DFT results

Formula  Symmetry  Theory  Remark  Result
COSe  R3m  rev-vdW-DF2  -  shear modulus (Hill average) 4.06 GPa; Young's modulus (Hill average) 10.04 GPa; elastic constant C11 10.63 GPa; elastic constant C12 3.85 GPa; elastic constant C13 0.90 GPa
Ga₂Os  No. 70  DFT (PBEsol)  -  shear modulus (Hill average) 104.6 GPa; Young's modulus (Hill average) 268.1 GPa; Poisson's ratio (Hill average) 0.281; longitudinal speed of sound in a polycrystal 5.139 km/s; transverse speed of sound in a polycrystal 2.836 km/s
AlN₄Ti₄  No. 87  PET-OMat-S (machine-learned potential)  -  shear modulus (Hill average) 130.1 GPa; Young's modulus (Hill average) 324.3 GPa; elastic constant C11 335.6 GPa; elastic constant C12 159.1 GPa; elastic constant C13 104.9 GPa; elastic constant C33 526.3 GPa
Cr₇S₈  No. 12  MACE-MPA-0 (machine-learned potential)  not the ground state  shear modulus (Hill average) 34.10 GPa; Young's modulus (Hill average) 79.75 GPa; Poisson's ratio (Hill average) 0.169; longitudinal speed of sound in a polycrystal 4.406 km/s; transverse speed of sound in a polycrystal 2.780 km/s; elastic Debye temperature 364.8 K
AsIn₆P₄Sb  No. 21  DFT (PBEsol)  -  shear modulus (Hill average) 27.83 GPa; Young's modulus (Hill average) 72.18 GPa; highest zone-centre vibration of the computed cell 315.7 cm⁻¹; energy of mixing from In3P2As and In3P2Sb in the I-4m2 structure 2.379 meV/atom; Poisson's ratio (Hill average) 0.297; Vickers hardness (empirical estimate) 4.203 GPa
HfSn2S4Se2  C2/m  PET-OMat-S+D3(BJ) (machine-learned potential)  -  shear modulus (Hill average) 21.47 GPa; Young's modulus (Hill average) 54.13 GPa; Poisson's ratio (Hill average) 0.261
Cd4Mg3S6Se  R3m  PET-MAD-S 1.6 (machine-learned potential)  -  shear modulus (Hill average) 16.84 GPa; Young's modulus (Hill average) 46.02 GPa; elastic constant C11 85.54 GPa; elastic constant C12 45.78 GPa; elastic constant C13 40.27 GPa; elastic constant C33 93.22 GPa
CaLu₂O₄  No. 227  DFT (PBEsol)  -  shear modulus (Hill average) 50.48 GPa; Young's modulus (Hill average) 133.9 GPa; elastic constant C11 173.3 GPa; elastic constant C12 105.5 GPa; elastic constant C44 65.93 GPa
Mg₄S₄SnTe  No. 160  PET-OMat-S (machine-learned potential)  -  shear modulus (Hill average) 35.83 GPa; Young's modulus (Hill average) 89.25 GPa; elastic constant C11 100.8 GPa; elastic constant C12 32.03 GPa; elastic constant C13 37.69 GPa; elastic constant C33 110.7 GPa
KORb  No. 216  SevenNet-0 (machine-learned potential)  -  shear modulus (Hill average) 7.31 GPa; Young's modulus (Hill average) 20.05 GPa; elastic constant C11 69.70 GPa; elastic constant C12 4.33 GPa; elastic constant C44 0.68 GPa; Poisson's ratio (Hill average) 0.372
CaAl2TiO6  R-3  DFT (PBEsol)  -  shear modulus (Hill average) 70.74 GPa; Young's modulus (Hill average) 179.2 GPa; elastic constant C11 328.2 GPa; elastic constant C12 95.75 GPa; elastic constant C13 45.21 GPa
CdIn₂O₆Si  No. 148  PET-OMAD-S (machine-learned potential)  -  shear modulus (Hill average) 72.57 GPa; Young's modulus (Hill average) 188.4 GPa; elastic constant C11 307.6 GPa; elastic constant C12 143.2 GPa; elastic constant C13 61.05 GPa; elastic constant C33 272.9 GPa
BaTe₂Y  No. 123  MACE-MPA-0 (machine-learned potential)  -  shear modulus (Hill average) 24.13 GPa; Young's modulus (Hill average) 61.14 GPa; elastic constant C11 71.49 GPa; elastic constant C12 46.64 GPa; elastic constant C13 10.80 GPa; elastic constant C33 114.3 GPa
HIOSr  No. 12  DFT (PBEsol)  -  shear modulus (Hill average) 8.31 GPa; Young's modulus (Hill average) 22.43 GPa; Poisson's ratio (Hill average) 0.350; longitudinal speed of sound in a polycrystal 2.944 km/s; transverse speed of sound in a polycrystal 1.414 km/s
YSc4Ir5  P4/mmm  DFT (PBEsol)  -  shear modulus (Hill average) 82.66 GPa; Young's modulus (Hill average) 214.0 GPa; elastic constant C11 300.7 GPa; elastic constant C12 84.30 GPa; elastic constant C13 127.3 GPa; elastic constant C33 284.7 GPa
GaI₄In₂Na  No. 10  DFT (PBEsol)  -  shear modulus (Hill average) 7.94 GPa; Young's modulus (Hill average) 20.83 GPa; Poisson's ratio (Hill average) 0.312; longitudinal speed of sound in a polycrystal 2.474 km/s; transverse speed of sound in a polycrystal 1.293 km/s